First-principles data

Within PBEsol, the (210) surface plane of Nb5As4 (I4/m) is found to have a vacuum work function of 3.99 eV.
BiSbTe3 (P21/m) was studied in r2SCAN+SOC (remark: The undoped crystal's own electrons and holes change the coefficient by 10 μV/K or more up to 10¹⁸ per cm³ at 300 K, up to 10²⁰ at 600 K and up to 10²⁰ at 900 K, and the second set's often at heavier doping and lower temperature too. Those values, of which some even have their sign reversed, hang on the gap, and on giving electrons and holes the same relaxation time. r2SCAN usually makes a gap too narrow. HSE06 gives these bands a gap of 0.33 eV), where its intrinsic S at room temperature equals -70 μV K⁻¹, its intrinsic S at 600 K equals -37 μV K⁻¹ and its intrinsic S at 900 K equals -22 μV K⁻¹.
BaNi2Cu3 (Cmcm) was studied in r2SCAN, where its density ρ equals 7.48 g cm⁻³, its energy relative to competing phases equals 34 meV/atom, its atomization energy per atom equals 3.82 eV per atom and its N(EF) equals 0.72 per eV per atom.
zinc metaborate (Cccm) was studied in SevenNet-l3i5 (machine-learned potential) (remark: without LO-TO splitting), where its highest-frequency Γ mode without LO–TO splitting equals 1122 cm-1.
Ga(NH3)F3 (Aem2) was studied in r2SCAN, where its NLO coefficient d_powder equals 0.43 pm/V, its max. d_SHG (all polarizations parallel) equals 0.52 pm/V and its nonlinear optical Miller delta δM equals 0.202 pm/V.
Within r2SCAN, ScFe6P4 (P-6m2) is found to have a scandium 3d density of states at the Fermi energy per eV per scandium atom of 0.28, an iron 3d density of states at the Fermi energy per eV per iron atom of 0.75 and a phosphorus 3p density of states at the Fermi energy per eV per phosphorus atom of 0.12.
Within r2SCAN+rVV10, K2ZnGeS4 (I-4) is found to have a number of electrons in occupied 3p states per K atom of 6.0, a band center ε_3p − E_VBM of occupied K states of -12.85 eV, a number of electrons in occupied 3d states per Zn atom of 10, a band center ε_3d − E_VBM of occupied Zn states of -6.01 eV, a number of electrons in occupied 4s states per Ge atom of 1.2 and a band center ε_4s − E_VBM of occupied Ge states of -9.86 eV.
Within HSE06, Rb4HCl3 (Cmmm) is found to have a theoretical band gap Eg of 4.78 eV.
Within r2SCAN, alpha′-Ag3In (Pm-3m) is found to have a plasma energy ħω_p of 8.6 eV, an rms Fermi velocity √⟨v_F²⟩ of 1.34 ×10⁶ m/s, a logarithmic average phonon frequency ω_log of 8.5 meV, a coupling-weighted RMS phonon energy of 10 meV, a λ⟨ω²⟩ of 39 meV² and an energy below which phonons contribute 50% of the EPC constant λ of 9.0 meV.
P63/mcm Ti5Si3(10-10) on I-4 Ti3Ge(110) was studied in r2SCAN+rVV10, where its ideal work of separation equals 3.87 J/m², its shortest film–substrate distance equals 2.55 Å and its contact potential equals 0.08 eV.
Ag2Au4In (I4/mmm) was studied in r2SCAN, where its (ρλ)_max (worst transport axis) equals 11.9 ×10⁻¹⁶ Ω m².
Within r2SCAN+rVV10, the (100) surface plane of Cs4PbO4 (P2_1/c) (Cs termination above Cs and O) is found to have a surface energy γ of 0.27 J/m².